Simulation summary

1. beta-HgS: PBE volume of the unit cell (8 atoms) 218.0 Å³
2. Rh2AgIn3 (P4/mmm): AM05 volume of the unit cell (6 atoms) 103.2 Å³
3. BaPbTi2O6 (Amm2): PBEsol volume of the unit cell (20 atoms) 254.1 Å³
4. niningerite (MgS): PBE+D3(BJ) cell volume (Z = 4) 140.4 Å³, volume per atom 17.56 Å³
5. BaHfS3 (P63mc): r²SCAN volume of the unit cell 256.8 Å³, number of formula units Z 2
6. InAl7Si16O40(O2)4 (P1): r²SCAN+rVV10 unit cell volume (72 atoms) 880.6 Å³
7. HfZr3TiN5 (Imm2): PET-MAD-S 1.6 (machine-learned potential) unit cell volume 231.6 Å³, number of formula units Z 2
8. K2MnF2Cl4 (I4/mmm): r²SCAN conventional cell volume 409.6 Å³, number of formula units Z 2, volume per atom 22.76 Å³
9. Cd3HgS4 (Pm): PBE unit cell volume 209.5 Å³, number of formula units Z 1
10. cubic spinel ZnIn2O4: PBEsol conventional cell volume 713.1 Å³, number of formula units Z 8
11. Eu4PdCuZn2 (P-6m2): BEEF-vdW unit cell volume 240.7 Å³, number of atoms in the cell 8
12. Li2TiCl6 (P-31m): r²SCAN+D3(BJ) unit cell volume (9 atoms) 187.3 Å³